Simulation summary

crystal & symmetry & method & result \\
\hline
tin monoxide (SnO) & Pmn2_1, orthorhombic & r2SCAN+rVV10 & unit cell volume (4 atoms) 76.08 Å³ \\
SrPd2P2 & P4/mmm & r2SCAN & unit cell volume 89.40 Å³; number of formula units Z 1 \\
V5Si3B & P6_3/mcm, hexagonal & r2SCAN & volume of the conventional unit cell 214.0 Å³; number of atoms in the cell 18 \\
Au4Ge & P4/nbm & PBEsol+SOC & volume of the unit cell (Z = 2) 180.2 Å³; volume per atom 18.02 Å³ \\
orthorhombic terbium manganite & - & rVV10 & cell volume V 234.0 Å³; number of formula units Z 4 \\
Ta4Cr & R-3m & MACE-MPA-0 (machine-learned potential) & cell volume (hexagonal axes) 250.7 Å³; number of atoms in the cell 15 \\
Sr3SnO4(O2) & P2_1/c, monoclinic & r2SCAN & conventional cell volume 298.8 Å³; number of atoms in the cell 20 \\
PbSn4Te5 & I4/mmm & PET-MAD-S 1.6 (machine-learned potential) & volume of the conventional unit cell 662.6 Å³; number of atoms in the cell 20 \\